First-principles data

| crystal | symmetry | theory | result |
|---|---|---|---|
| hexagonal Sc3Zr3RhTe2 (scandium zirconium rhodium telluride) | No. 189 | r2SCAN | absolute value of the nuclear quadrupole coupling constant of zirconium 24.6 MHz; max. NQR freq. (Zr) 7.15 MHz; EFG V_zz (Rh) 17.5 ×10²¹ V/m²; EFG asymmetry (Rh) 0.00; EFG V_zz (Te) -10.4 ×10²¹ V/m²; EFG asymmetry (Te) 0.00 |
| tetragonal Ni-Ir-Ga compound NiIr3Ga4 | No. 139 | r2SCAN | absolute value of the nuclear quadrupole coupling constant of gallium 10.1 MHz; max. NQR freq. (Ga) 5.55 MHz |
| Sc3IrGa3Sn2 | P-62m | r2SCAN | absolute value of the nuclear quadrupole coupling constant of gallium 39.6 MHz; max. NQR freq. (Ga) 19.9 MHz; EFG V_zz (Sn) -14.0 ×10²¹ V/m²; EFG asymmetry (Sn) 0.00 |
| monoclinic Cs2ZnFe3F12 (cesium zinc iron fluoride) | No. 12 | r2SCAN+U | absolute value of the nuclear quadrupole coupling constant of zinc 7.60 MHz; max. NQR freq. (Zn) 2.22 MHz |
| tetragonal SrMgAgSi2 (strontium magnesium silver silicide) | No. 119 | r2SCAN | absolute value of the nuclear quadrupole coupling constant of magnesium 4.16 MHz; max. NQR freq. (Mg) 1.25 MHz; EFG V_zz (Ag) -3.62 ×10²¹ V/m²; EFG asymmetry (Ag) 0.00; EFG V_zz (Si) -2.21 ×10²¹ V/m²; EFG asymmetry (Si) 0.04 |
| tetragonal Zr-Pd-Zn compound Zr2PdZn | No. 123 | r2SCAN | absolute value of the nuclear quadrupole coupling constant of palladium 122 MHz; max. NQR freq. (Pd) 36.7 MHz; EFG V_zz (Zn) 1.05 ×10²¹ V/m²; EFG asymmetry (Zn) 0.00; absolute value of the nuclear quadrupole coupling constant of zinc 3.09 MHz; max. NQR freq. (Zn) 0.928 MHz |
| monoclinic Ru(NH3)4(HSO3)2 | No. 14 | r2SCAN+rVV10 | absolute value of the nuclear quadrupole coupling constant of sulfur 26.3 MHz; max. NQR freq. (S) 13.6 MHz |
| tetragonal Ta-Ni-Ir-Zn compound TaNiIrZn | No. 119 | r2SCAN | absolute value of the nuclear quadrupole coupling constant of nickel 19.7 MHz; max. NQR freq. (Ni) 9.87 MHz; EFG V_zz (Zn) 1.50 ×10²¹ V/m²; EFG asymmetry (Zn) 0.00; absolute value of the nuclear quadrupole coupling constant of zinc 4.42 MHz; max. NQR freq. (Zn) 1.33 MHz |
| trigonal Ba-Ca-Au-In compound BaCaAu2In2 | No. 164 | r2SCAN | absolute value of the nuclear quadrupole coupling constant of calcium 1.11 MHz; max. NQR freq. (Ca) 0.237 MHz; EFG V_zz (In) 16.4 ×10²¹ V/m²; EFG asymmetry (In) 0.00; absolute value of the nuclear quadrupole coupling constant of indium 307 MHz; max. NQR freq. (In) 51.2 MHz |
| rhombohedral Hf-Zr-Al compound Hf3Zr3Al2 | No. 155 | r2SCAN | absolute value of the nuclear quadrupole coupling constant of zirconium 54.6 MHz; max. NQR freq. (Zr) 16.4 MHz; EFG V_zz (Al) -0.02 ×10²¹ V/m² |
| rhombohedral Zr2BSe | No. 166 | r2SCAN | absolute value of the nuclear quadrupole coupling constant of boron 0.052 MHz; max. NQR freq. (B) 0.026 MHz; EFG V_zz (Se) 3.36 ×10²¹ V/m²; EFG asymmetry (Se) 0.00 |
| orthorhombic CuPtSbS2 | No. 36 | r2SCAN | absolute value of the nuclear quadrupole coupling constant of antimony 318 MHz; max. NQR freq. (Sb) 95.1 MHz |
| Ca2Ru5B4 | Fmmm | r2SCAN | absolute value of the nuclear quadrupole coupling constant of boron 0.936 MHz; max. NQR freq. (B) 0.486 MHz |
| monoclinic Sr2TaMoO6 (strontium tantalum molybdenum oxide) | No. 14 | r2SCAN+U | absolute value of the nuclear quadrupole coupling constant of tantalum 119 MHz; max. NQR freq. (Ta) 24.3 MHz; EFG V_zz (Mo) 0.53 ×10²¹ V/m²; EFG asymmetry (Mo) 0.17; absolute value of the nuclear quadrupole coupling constant of molybdenum 0.283 MHz; max. NQR freq. (Mo) 0.084 MHz |
| trigonal MgNi(OH)2Cl2 | No. 156 | r2SCAN+U+rVV10 | absolute value of the nuclear quadrupole coupling constant of nickel 0.546 MHz; max. NQR freq. (Ni) 0.273 MHz |
| Sc3CrAl3Si2 | P-62m | r2SCAN | absolute value of the nuclear quadrupole coupling constant of chromium 9.66 MHz; max. NQR freq. (Cr) 4.84 MHz; EFG V_zz (Al) -2.00 ×10²¹ V/m²; EFG asymmetry (Al) 0.73; absolute value of the nuclear quadrupole coupling constant of aluminum 7.07 MHz; max. NQR freq. (Al) 1.96 MHz |
| monoclinic SmNi2B2 (samarium nickel boride) | No. 15 | r2SCAN | absolute value of the nuclear quadrupole coupling constant of boron 0.803 MHz; max. NQR freq. (B) 0.422 MHz |
| monoclinic C13H13NOS | No. 4 | r2SCAN+rVV10 | absolute value of the nuclear quadrupole coupling constant of nitrogen 3.87 MHz; max. NQR freq. (N) 2.93 MHz; EFG V_zz (S) -21.5 ×10²¹ V/m²; EFG asymmetry (S) 0.75; absolute value of the nuclear quadrupole coupling constant of sulfur 36.1 MHz; max. NQR freq. (S) 19.6 MHz |
| orthorhombic Ca2ScGaTe5 (calcium scandium gallium telluride) | No. 36 | r2SCAN+rVV10 | absolute value of the nuclear quadrupole coupling constant of gallium 16.2 MHz; max. NQR freq. (Ga) 8.87 MHz |
| orthorhombic La-Cu-Ga compound La2CuGa | No. 59 | r2SCAN | absolute value of the nuclear quadrupole coupling constant of copper 18.9 MHz; max. NQR freq. (Cu) 9.50 MHz; EFG V_zz (Ga) -1.80 ×10²¹ V/m²; EFG asymmetry (Ga) 0.20; absolute value of the nuclear quadrupole coupling constant of gallium 7.43 MHz; max. NQR freq. (Ga) 3.74 MHz |
| HfAuZn | P-6m2 | r2SCAN | absolute value of the nuclear quadrupole coupling constant of zinc 24.9 MHz; max. NQR freq. (Zn) 7.48 MHz |
| rhombohedral Ca-Ru-Ir-Ga compound CaRuIr2Ga4 | No. 166 | r2SCAN | absolute value of the nuclear quadrupole coupling constant of ruthenium 29.2 MHz; max. NQR freq. (Ru) 8.75 MHz |
| rhombohedral Ni-Pd-Sn compound NiPd2Sn4 | No. 166 | r2SCAN | absolute value of the nuclear quadrupole coupling constant of palladium 66.0 MHz; max. NQR freq. (Pd) 19.8 MHz |
| hexagonal Hf-Cu-Al compound HfCuAl | No. 189 | r2SCAN | absolute value of the nuclear quadrupole coupling constant of aluminum 2.97 MHz; max. NQR freq. (Al) 0.887 MHz |
| hexagonal Zr-Rh-Al compound ZrRhAl | No. 189 | r2SCAN | absolute value of the nuclear quadrupole coupling constant of aluminum 2.29 MHz; max. NQR freq. (Al) 0.653 MHz |
| tetragonal Rh-Ag-Zn compound RhAgZn2 | No. 123 | r2SCAN | absolute value of the nuclear quadrupole coupling constant of zinc 13.6 MHz; max. NQR freq. (Zn) 4.07 MHz |
| tetragonal Nb-V-Fe compound NbV2Fe3 | No. 123 | r2SCAN | absolute value of the nuclear quadrupole coupling constant of vanadium 0.058 MHz; max. NQR freq. (V) 0.012 MHz |
| orthorhombic Sr2ZnMoN4 (strontium zinc molybdenum nitride) | No. 59 | r2SCAN | absolute value of the nuclear quadrupole coupling constant of zinc 9.09 MHz; max. NQR freq. (Zn) 2.53 MHz; EFG V_zz (Mo) -10.3 ×10²¹ V/m²; EFG asymmetry (Mo) 0.15; absolute value of the nuclear quadrupole coupling constant of molybdenum 5.49 MHz; max. NQR freq. (Mo) 1.64 MHz |
| monoclinic K2CaCu6O2(AsO4)4 | No. 5 | r2SCAN+U | absolute value of the nuclear quadrupole coupling constant of calcium 3.44 MHz; max. NQR freq. (Ca) 0.735 MHz |
| Cu2OCl2 | Fddd | r2SCAN+U | absolute value of the nuclear quadrupole coupling constant of oxygen 1.66 MHz; max. NQR freq. (O) 0.465 MHz; EFG V_zz (Cl) -12.2 ×10²¹ V/m²; EFG asymmetry (Cl) 0.10; absolute value of the nuclear quadrupole coupling constant of chlorine 24.1 MHz; max. NQR freq. (Cl) 12.1 MHz |
| tetragonal YNiRhGe2 (yttrium nickel rhodium germanide) | No. 129 | r2SCAN | absolute value of the nuclear quadrupole coupling constant of nickel 5.69 MHz; max. NQR freq. (Ni) 2.85 MHz |
| tetragonal Mo-Cr-Mn-Al compound MoCr2MnAl2 | No. 99 | r2SCAN | absolute value of the nuclear quadrupole coupling constant of manganese 6.03 MHz; max. NQR freq. (Mn) 1.81 MHz |